Crystal  Space group  Theory  Remark  Result
Ag$_{2}$F$_{6}$MgNb$_{2}$O$_{4}$  P2$_{1}$/c  r²SCAN+rVV10  -  cell volume 365.4 Å³; number of formula units Z 2
ordered MgS$_{0.5}$Te$_{0.5}$  R$\bar{3}$m  HSE06 hybrid DFT  -  cell volume (hexagonal axes, 12 atoms) 258.9 Å³
In2PAs  Pmn21  r2SCAN meta-GGA  -  cell volume 216.5 Å³; number of atoms in the cell 8
AsF$_{6}$Fe  R$\bar{3}$  r2SCAN meta-GGA  not the ground state; doubtful: two programs disagree under PBEsol  cell volume (hexagonal axes, Z = 3) 322.1 Å³
CsI$_{4}$K$_{2}$Tl  P2/m  MS-PBEl  -  cell volume (Z = 1) 416.8 Å³; volume per atom 52.10 Å³
Zn16AsSe15  Cm  r²SCANh  -  cell volume (64 atoms) 1456 Å³
AlCuInLiS$_{3}$Te  P1  vdW-DF2  -  cell volume 196.7 Å³; number of formula units Z 1
CdInPS  Pmn21  r2SCAN meta-GGA  -  cell volume (Z = 2) 204.9 Å³; volume per atom 25.61 Å³
Hf$_{2}$S  P6$_{3}$/mmc  DFT (PBEsol)  -  cell volume (6 atoms) 113.1 Å³
GaHf$_{5}$Zn$_{2}$  I4/mmm  HSE06 hybrid DFT  -  cell volume (Z = 2) 308.2 Å³; volume per atom 19.26 Å³
CaAg4O3  P-3m1  r2SCAN meta-GGA  -  cell volume (80 atoms) 1144 Å³; volume per atom 14.30 Å³
B$_{3}$CTi$_{2}$Zr$_{4}$  C2  r²SCAN+SOC  -  cell volume (Z = 2) 308.9 Å³; volume per atom 15.44 Å³